## TlFrIBr (P2/m)
mBEEF results
cell volume (Z = 2): 402.8 Å³

## TeAs2 (P-3m1)
SCAN+rVV10 results
cell volume: 217.4 Å³
number of formula units Z: 3
volume per atom: 24.16 Å³

## SnGe5Si2 (R3m)
PET-OMAD-S (machine-learned potential) results
cell volume (hexagonal axes): 559.7 Å³
number of formula units Z: 3

## CrY16Se15S16 (Cm)
r2SCAN meta-GGA results
cell volume: 2263 Å³
number of formula units Z: 2

## Hg2SeTe (R3m)
DFT-LDA results
cell volume (hexagonal axes): 372.0 Å³
number of formula units Z: 3

## WHfSi2 (Imm2)
SevenNet-l3i5 (machine-learned potential) results
cell volume (Z = 2): 130.8 Å³

## SnSSe (R3m)
rev-vdW-DF2 results
cell volume (hexagonal axes): 940.0 Å³
number of atoms in the cell: 36
volume per atom: 26.11 Å³

## stannite Cu2CdSnS4 (I-42m)
r2SCAN meta-GGA results
cell volume (16 atoms): 339.0 Å³
volume per atom: 21.19 Å³

## Al6MoTi (P4/mmm)
GGA-PBEsol results
cell volume (Z = 1): 120.6 Å³
volume per atom: 15.08 Å³

## VTiB4 (P6/mmm)
r2SCAN meta-GGA results
cell volume (Z = 1): 48.72 Å³

## AuNb2C (P63/mmc)
DFT-LDA results
cell volume: 115.0 Å³
number of formula units Z: 2
volume per atom: 14.38 Å³

## KTaO3 (Pm-3m)
r2SCAN+rVV10 results
cell volume (Z = 1): 63.10 Å³

## Sc4SeS3 (Cmmm)
r2SCAN meta-GGA results
cell volume (16 atoms): 293.8 Å³

## Mn3Ta2Ge (P-3m1)
r2SCAN meta-GGA results
cell volume (6 atoms): 80.22 Å³

## FeMn2O6 (P2)
r2SCAN+U results
cell volume (Z = 2): 167.8 Å³
volume per atom: 9.320 Å³

## CdYb2Sb2 (Cmc21)
r2SCAN+rVV10 results
cell volume (Z = 4): 554.4 Å³